Computed values

Li₅PS₄Cl₂ (Amm2, #38) was studied in r²SCAN, where its electron effective mass equals 1.20 electron masses.

Y3PtAg2 (P-3m1) was studied in r²SCAN, where its states at the Fermi level per eV per atom of its element (Y 4d) equals 0.60, its states at the Fermi level per eV per atom of its element (Pt 5d) equals 0.13 and its states at the Fermi level per eV per atom of its element (Ag 4d) equals 0.052.

AgSbO₃ (silver metaantimonate) (C2/m, #12) was studied in r²SCAN, where its isochoric specific heat at 298 K equals 0.348 J/(g K).

Within r²SCAN+rVV10, PuBi (plutonium bismuthide) (Fm3̄m, #225) (remark: metallic, and in good metals electrons carry most of the heat) is found to have an electronic thermal conductivity by Wiedemann Franz at 300 K (PBEsol) of 14 W/(m K), a bulk over shear modulus of 2.06, a longitudinal sound speed of 2.76 km/s, a transverse sound speed of 1.50 km/s, a mean sound speed of 1.67 km/s, a Debye temperature of 154 K and a minimum lattice thermal conductivity of 0.31 W/(m K).

Within r²SCAN, Zr3Ti3GeSi2 (P-62m) is found to have a resistivity times mean free path along worst axis of 52.7 ×10⁻¹⁶ Ω m².

Within HSE, ScB4P5 (I-4) is found to have a computed band gap of 1.82 eV.

SrGaSn3 (C2/m) was studied in r²SCAN, where its elastic constant (C46) equals -10.2 GPa.

Within r²SCAN, RuRh₃In₄ (P4/mmm, #123) (spin-orbit: if heavy) is found to have a resistivity at 300 K of a square wire 8 nm wide in r2SCAN, with any correction for spin-orbit coupling of 36.4 μΩ cm.

A substitutional F impurity at the O site in Ca₃WO₆ (tricalcium tungstate) (R3̄, #148) (site (0.03, 0.19, 0.4), multiplicity 18, Wyckoff letter f) was studied in r²SCAN with HSE06 band edges (remark: further charges may be stable), where its zero phonon line (hole capture at charge 0) equals 3.63 eV, its relaxation energy (hole capture at charge 0) equals 1.05 eV, its mean phonon energy (hole capture at charge 0) equals 78 meV, its lower bound on the Huang Rhys factor (hole capture at charge 0) equals 13.5, its classical barrier to nonradiative capture (hole capture at charge 0) equals 1.58 eV and its emission peak if radiative (hole capture at charge 0) equals 2.58 eV.

Within r²SCAN+U, CoFe3V2(PO4)6 (P1) is found to have a shear modulus of 41.0 GPa, a Young's modulus of 113 GPa, a Poisson ratio of 0.38, a density of 3.51 g/cm³, a hydrostatic bulk modulus of 154 GPa and a universal anisotropy index of 1.8.

W₃Ru₃Cd (P6̄m2, #187) was studied in r²SCAN, where its density equals 14.79 g/cm³, its energy above competing phases equals 342 meV/atom, its cohesive energy equals 5.95 eV/atom and its states at Fermi level equals 0.60 per eV per atom.

PtAg3 (P-6m2) was studied in r²SCAN, where its colour CIELAB (L*) equals 85, its colour CIELAB (a*) equals 3, its colour CIELAB (b*) equals 13 and its colour CIELAB (C*) equals 13.

Al₅Sb₃Te₃ (Pmm2, #25) was studied in r²SCAN, where its hole mass (harmonic mean over directions) equals 0.729 m_e.

Within r²SCAN, TaRhPd (I4mm, #107) is found to have a states at Fermi level with spin-orbit coupling of 0.50 per eV per atom.

Within r²SCAN, Rh₄Pd₅Si₄ (I4/m, #87) is found to have a states at the Fermi level of 0.54 per eV per atom.

YMnCuGe2 (I-4m2) was studied in r²SCAN, where its nearest neighbours (Cu–Ge) equals 2.47 Å, its nearest neighbours (Mn–Ge) equals 2.47 Å and its nearest neighbours (Y–Ge) equals 3.12 Å.